antiperovskite Y$_3$TlC | rev-vdW-DF2 | volume of the conventional unit cell (5 atoms): 117.4 Å³ | volume per atom: 23.49 Å³
TeSe [F-43m] | PBEsol | volume of the conventional unit cell: 289.4 Å³ | number of formula units Z: 4
Cs1 O3 Rb1 Sn2 [R$\bar{3}$m] | PBEsol | volume of the conventional unit cell (hexagonal axes): 513.5 Å³ | number of atoms in the cell: 21
K2 O4 W1 [C2/m] | PBEsol | volume of the conventional unit cell (Z = 4): 510.5 Å³
Co1 Fe2 [Fd$\bar{3}$m] | r2SCAN (remark: doubtful) | volume of the conventional unit cell: 291.1 Å³ | number of formula units Z: 8
Al2 O6 Sr3 [I4/mmm] | vdW-DF-cx | volume of the conventional unit cell: 285.4 Å³ | number of formula units Z: 2 | volume per atom: 12.97 Å³
B2Al4AsSb5 [P3m1] | r2SCAN | volume of the conventional unit cell (12 atoms): 295.2 Å³
Pb3Co2Ge4O14 [P1] | PBE+U | volume of the conventional unit cell (Z = 1): 323.4 Å³ | volume per atom: 14.06 Å³
L10 CuNi | MEAM (force field) | volume of the conventional unit cell (2 atoms): 22.70 Å³
Al3 As1 P1 Sb1 [Cm] | SevenNet-0 (machine-learned potential) | volume of the conventional unit cell: 584.1 Å³ | number of atoms in the cell: 24 | volume per atom: 24.34 Å³
Ba2 Ga12 La5 Sr1 [Pmm2] | r2SCAN+rVV10 | volume of the conventional unit cell: 540.4 Å³ | number of formula units Z: 1 | volume per atom: 27.02 Å³
CsCl-type CoSi [Pm-3m] | PBE | volume of the conventional unit cell: 21.59 Å³ | number of atoms in the cell: 2
Au3 Ni1 [P4/mmm] | r2SCAN+rVV10 | volume of the conventional unit cell (Z = 1): 61.88 Å³
Fe6Co5Ni [Cmmm] | PBE | volume of the conventional unit cell: 275.7 Å³ | number of formula units Z: 2
As1 In2 P1 Sr2 [P$\bar{6}$m2] | HSE12+SOC | volume of the conventional unit cell: 171.8 Å³ | number of formula units Z: 1 | volume per atom: 28.64 Å³
Ni4 O16 V1 W3 [P1] | r2SCAN | volume of the conventional unit cell (Z = 1): 246.0 Å³
AsSb [P4/mmm] | r2SCAN+rVV10 | volume of the conventional unit cell: 49.17 Å³ | number of formula units Z: 1
O2 S1 Sr1 Zr1 [P4/mmm] | LDA | volume of the conventional unit cell (5 atoms): 85.11 Å³
Pd3 Ti1 Zn2 [P4/mmm] | PBEsol | volume of the conventional unit cell: 84.81 Å³ | number of atoms in the cell: 6
O5 W1 Zr1 [Pmmn] | r2SCAN+U | volume of the conventional unit cell: 189.3 Å³ | number of formula units Z: 2 | volume per atom: 13.52 Å³
Ag1 S2 [P2$_1$/c] | r2SCAN+rVV10 | volume of the conventional unit cell: 246.6 Å³ | number of formula units Z: 4
Ba1 Ge1 N4 Y2 [Cmcm] | r2SCAN | volume of the conventional unit cell (Z = 4): 495.4 Å³
Ag2 H3 N11 [P2$_1$/c] | r2SCAN | volume of the conventional unit cell: 770.6 Å³ | number of atoms in the cell: 64
Mg2TiO4 [Imma] | MACE-MPA-0 (machine-learned potential) | volume of the conventional unit cell: 620.5 Å³ | number of formula units Z: 8 | volume per atom: 11.08 Å³